Within r2SCAN, the Ag-In-Sn compound AgIn4Sn4 [I-42m] is found to have a volume of 27.3 Å3/atom.
Within vdW-DF2, NaAgCrO4 (sodium silver chromium oxide) [I-4] is found to have a volume of 18.4 Å3/atom.
divanadium trioxide (V2O3) [P-1] was studied in r2SCAN+U, where its specific heat at constant volume at 298 K equals 0.620 J/g·K.
Within HSE06, a lanthanum–gallium defect pair (La(Hf)–Ga(Hf)) in hafnium zirconate (HfZrO4) [Pc] (ordered alloy structure) is found to have an Eb (Ga(Hf)¹⁻ + La(Hf)¹⁻ -> (Ga(Hf)-La(Hf))²⁻, > 0 is attractive) of 0.11 eV.
Within r2SCAN, the Ba-Pt-Sn compound BaPt2Sn2 [P21/m] is found to have an electronic density of states at the Fermi level N(EF) of 0.43 per eV per atom.
The (110) surface plane of thulium mononitride (TmN) [Fm-3m] (TmN-terminated, with TmN beneath, from the bulk band edges) was studied in r2SCAN (remark: 4f levels left out), where its surface EA equals 2.82 eV.
A silicon monovacancy in orthorhombic calcium silicon nitride (Wyckoff 8c, x = 0.18, y = 0.23, z = 0.44) was studied in HSE06, where its (4+/3+) defect level above the top of the valence band equals 1.39 eV and its (4+/3+) defect level below the bottom of the conduction band equals 3.36 eV.
ZrInSe [P4/nmm] was studied in r2SCAN, where its resistivity ρ at 300 K equals 26.2 micro-ohm cm.
Within r2SCAN+rVV10, amorphous Hf52Si48 oxynitride with 50% N (remark: a learned potential made the glass) is found to have a Cahill minimum lattice thermal conductivity at 300 K of 1.1 W/m-K, a Cahill–Pohl κ_min(T → ∞) of 1.2 W/m-K, a compressional wave velocity of 5.71 km s⁻¹ and a S-wave velocity of 3.03 km s⁻¹.
Within r2SCAN, the La-Fe-Bi compound La12Fe6Bi [Im-3] is found to have a Bader partial charge averaged over La sites of 0.81 e, a Bader partial charge averaged over Fe sites of -1.27 e and a Bader partial charge averaged over Bi sites of -1.74 e.
Within WC, the Ta-Fe-Al compound TaFe2Al [P4/mmm] is found to have a min. optical phonon freq. at Γ (imag. as negative) of 152.9 cm⁻¹.
Within r2SCAN, the Pt-Hg compound PtHg2 [P4/mmm] is found to have a theoretical density of 14.78 g/cm3, an energy relative to competing phases of 19 meV/atom, an E_coh of 2.31 eV per atom and an electronic density of states at the Fermi level N(EF) of 0.30 per eV per atom. When PtHg2 (P4/mmm) is measured, the density is 15.6 g/cm³ (PtHg2 type, tetragonal, calculated from lattice parameters).
Within r2SCAN, LaAu3Zn9 [C2/m] is found to have a spectral reflectance R(λ) at 450 nm of 61 %, a spectral reflectance R(λ) at 550 nm of 65 %, a spectral reflectance R(λ) at 633 nm of 69 % and a spectral reflectance R(λ) at 650 nm of 70 %.
Hf2AlSi2 (hafnium aluminum silicide) [Immm] (-0.8% (010) biaxial strain) was studied in r2SCAN, where its min. optical phonon freq. at Γ (imag. as negative) equals 93.62 cm⁻¹.
Within r2SCAN, the V-Rh-Pt compound V4Rh5Pt4 [I4/m] is found to have a 3d-projected local density of states at the Fermi level per eV per vanadium atom of 1.18, a 4d-projected local density of states at the Fermi level per eV per rhodium atom of 0.62 and a 5d-projected local density of states at the Fermi level per eV per platinum atom of 0.41.
Within r2SCAN+SOC, the Co-Pd-Pt compound CoPd5Pt6 [Immm] is found to have a magnetic anisotropy energy (MAE) of 3.3 meV per magnetic atom, a dimensionless magnetic hardness (κ) of 5.24, an upper bound on (BH)_max of 27 kJ/m³ and a spin magnetization of 0.37 T.